First-principles data

| Formula | Space group | Theory | Volume of the unit cell [Å³] | Number of atoms in the cell |
|---|---|---|---|---|
| cubic PtPb₂ | No. 225 | SCAN | 299.5 | 12 |